V2Pd4Pt3 (C2/m); r²SCAN; elastic tensor component C$_{11}$ 313 GPa; elastic tensor component C$_{12}$ 169 GPa; elastic tensor component C$_{13}$ 142 GPa; elastic tensor component C$_{22}$ 274 GPa; elastic tensor component C$_{23}$ 174 GPa; elastic tensor component C$_{33}$ 320 GPa
ZnScInS$_3$ (Cmcm); r²SCAN; elastic tensor component C$_{44}$ 2.3 GPa; elastic tensor component C$_{55}$ 34.2 GPa; elastic tensor component C$_{66}$ 13.2 GPa
AgGe$_2$AsS$_6$ (C2/c); r²SCAN; elastic tensor component C$_{46}$ -1.0 GPa
C$_4$H$_7$NO$_6$P$_2$S$_2$ (P$\bar{1}$); r²SCAN+rVV10; elastic tensor component C$_{45}$ 1.9 GPa; elastic tensor component C$_{46}$ 7.6 GPa; elastic tensor component C$_{56}$ 2.4 GPa
Zr$_4$Zn (I4/m); r²SCAN; elastic tensor component C$_{11}$ 137 GPa; elastic tensor component C$_{12}$ 68.2 GPa; elastic tensor component C$_{13}$ 73.5 GPa; elastic tensor component C$_{33}$ 120 GPa; elastic tensor component C$_{44}$ 46.2 GPa; elastic tensor component C$_{66}$ 41.6 GPa
AgPd$_2$F$_{11}$ (Ibam); r²SCAN+rVV10 (remark: elastically unstable); elastic tensor component C$_{11}$ 85.6 GPa; elastic tensor component C$_{12}$ 19.0 GPa; elastic tensor component C$_{13}$ 34.0 GPa; elastic tensor component C$_{22}$ 25.3 GPa; elastic tensor component C$_{23}$ 3.7 GPa; elastic tensor component C$_{33}$ 53.3 GPa
Y8Zn2In (C2/m); r²SCAN; elastic tensor component C$_{11}$ 104 GPa; elastic tensor component C$_{12}$ 27.3 GPa; elastic tensor component C$_{13}$ 22.9 GPa; elastic tensor component C$_{22}$ 88.6 GPa; elastic tensor component C$_{23}$ 23.2 GPa; elastic tensor component C$_{33}$ 101 GPa
FeSbS (P2$_1$/c); r²SCAN; elastic tensor component C$_{11}$ 271 GPa; elastic tensor component C$_{12}$ 56.9 GPa; elastic tensor component C$_{13}$ 56.3 GPa; elastic tensor component C$_{22}$ 298 GPa; elastic tensor component C$_{23}$ 44.1 GPa; elastic tensor component C$_{33}$ 277 GPa
MnCo$_2$Ni$_8$ (C2/m); r²SCAN; elastic tensor component C$_{44}$ 155 GPa; elastic tensor component C$_{55}$ 71.8 GPa; elastic tensor component C$_{66}$ 144 GPa; elastic tensor component C$_{15}$ -26.8 GPa; elastic tensor component C$_{25}$ -10.0 GPa; elastic tensor component C$_{35}$ 30.5 GPa
Sr$_2$Rh$_3$PdAs$_4$ (P$\bar{4}$m2); r²SCAN; elastic tensor component C$_{11}$ 166 GPa; elastic tensor component C$_{12}$ 72.8 GPa; elastic tensor component C$_{13}$ 92.7 GPa; elastic tensor component C$_{33}$ 164 GPa; elastic tensor component C$_{44}$ 47.9 GPa; elastic tensor component C$_{66}$ 17.5 GPa
LaRhAu2 (C2/c); r²SCAN (remark: elastically unstable); elastic tensor component C$_{46}$ 30.8 GPa
NaFe$_2$(HPO$_4$)(PO$_4$) (P$\bar{1}$); r²SCAN+U; elastic tensor component C$_{44}$ 17.4 GPa; elastic tensor component C$_{55}$ 12.9 GPa; elastic tensor component C$_{66}$ 12.2 GPa; elastic tensor component C$_{14}$ 6.6 GPa; elastic tensor component C$_{15}$ -5.8 GPa; elastic tensor component C$_{16}$ -1.7 GPa
SrTi$_2$O$_5$ (Cmcm); r²SCAN; elastic tensor component C$_{11}$ 303 GPa; elastic tensor component C$_{12}$ 162 GPa; elastic tensor component C$_{13}$ 156 GPa; elastic tensor component C$_{22}$ 142 GPa; elastic tensor component C$_{23}$ 102 GPa; elastic tensor component C$_{33}$ 242 GPa
La$_2$Pd$_3$AgSi$_4$ (P$\bar{4}$m2); r²SCAN; elastic tensor component C$_{11}$ 206 GPa; elastic tensor component C$_{12}$ 60.9 GPa; elastic tensor component C$_{13}$ 95.6 GPa; elastic tensor component C$_{33}$ 186 GPa; elastic tensor component C$_{44}$ 70.0 GPa; elastic tensor component C$_{66}$ 40.4 GPa
LaY3S6 (P21/m); r²SCAN; elastic tensor component C$_{46}$ -0.9 GPa
betaII-Li$_2$MnSiO$_4$; r²SCAN+U and HSE06; elastic tensor component C$_{44}$ 37.1 GPa; elastic tensor component C$_{55}$ 50.7 GPa; elastic tensor component C$_{66}$ 50.1 GPa